DFT results

* glassy Si40N40O20, interstitial Ca atom: DFT-HSE06 (remark: this method failed its lab check in oxides; a learned potential made the glass; the carrier often lies away from the defect) σ[ε(+2/+1)] over sites, level referenced to the VBM 0.46 eV, σ[ε(+2/0)] over sites, level referenced to the VBM 0.43 eV
* amorphous Hf2Si2O5N2, interstitial B: DFT-HSE06 (remark: this method failed its lab check in oxides; a learned potential made the glass) σ[ε(+3/+2)] over sites, level referenced to the VBM 0.43 eV, σ[ε(+2/+1)] over sites, level referenced to the VBM 0.52 eV, σ[ε(+3/+1)] over sites, level referenced to the VBM 0.39 eV